First-principles data

According to r2SCAN meta-GGA, the 151Eu Mössbauer spectrum of Eu2Mg(BO3)2 [#12] has an isomer shift at Eu nuclei (EuF3 standard) of -13.6 mm/s, a Mössbauer quadrupole coupling of europium of 14.75 mm/s, an electric field gradient (EFG) Vzz at europium nuclei of 11.7 ×10²¹ V/m² and a Eu quadrupolar asymmetry parameter ηQ of 0.04. At the r2SCAN meta-GGA level, the 151Eu Mössbauer spectrum of EuNi12B6 [#166] shows an isomer shift at Eu nuclei (EuF3 standard) of -7.3 mm/s, a Mössbauer quadrupole coupling of europium of -3.52 mm/s, an electric field gradient (EFG) Vzz at europium nuclei of -2.80 ×10²¹ V/m² and a Eu quadrupolar asymmetry parameter ηQ of 0.00.